Computed values

PET-OMAD-S+D3(BJ) (machine-learned potential) predicts that GeS₂ [P3₂21] has a unit cell volume (9 atoms) of 190.9 Å³. DFT (r2SCAN) gives Na₂AuBi [Cmcm] a unit cell volume (16 atoms) of 427.4 Å³. DFT (r2SCAN) predicts that MoB [P6̄m2] has a unit cell volume (2 atoms) of 22.70 Å³. DFT-PBE gives PbO [Cmcm] a unit cell volume (Z = 4) of 172.9 Å³. DFT (r2SCAN) gives AuGeTe₄ [C2/m] a unit cell volume (Z = 2) of 324.4 Å³ and a volume per atom of 27.04 Å³. DFT (r2SCAN) gives CaSc₄O₆ [C2/m] a unit cell volume (22 atoms) of 265.3 Å³. DFT (r2SCAN) predicts that LuFe2 [P63/mmc] has a unit cell volume of 189.2 Å³ and a number of formula units Z of 4. r2SCAN+rVV10 gives zinc-blende LiBr a unit cell volume (Z = 4) of 195.8 Å³ and a volume per atom of 24.48 Å³. DFT (r2SCAN) predicts that BaTaP₂ [R3̄m] has a unit cell volume (hexagonal axes, 12 atoms) of 268.8 Å³. hybrid DFT (HSE06) predicts that PdRhO₂ delafossite has a unit cell volume (hexagonal axes, Z = 3) of 142.7 Å³. r2SCAN+rVV10 gives Cs3Sc3Hf2S10 [Cm] a unit cell volume (36 atoms) of 988.6 Å³. hybrid DFT (HSE06) predicts that HfCuSi₂ [P4/nmm] has a unit cell volume of 121.2 Å³ and a number of atoms in the cell of 8. r2SCAN+rVV10 gives monoclinic GeAs [C2/m] a unit cell volume of 566.2 Å³ and a number of atoms in the cell of 24. DFT (r2SCAN) predicts that Mg₂HgZnSe₄ [R3m] has a unit cell volume (hexagonal axes) of 627.0 Å³ and a number of formula units Z of 3. DFT (LDA) gives CsCl-type MnZn a unit cell volume of 24.22 Å³, a number of atoms in the cell of 2 and a volume per atom of 12.11 Å³. DFT-PBEsol gives Ba2Y4Se5S [C2/m] a unit cell volume of 615.7 Å³, a number of formula units Z of 2 and a volume per atom of 25.65 Å³.